First-principles data

AgAl$_{4}$Cu$_{2}$ (space group I4/mmm, no. 139), in the RhCu$_{2}$Al$_{4}$ lattice by MS1 => average DOS within approximately ±0.2 eV of the Fermi level 0.271 states/eV per atom
Co2TaAl (space group P4/mmm) by r²SCAN => distance between the nearest cobalt and aluminum atoms 2.56 angstrom, distance between the nearest cobalt and tantalum atoms 2.59 angstrom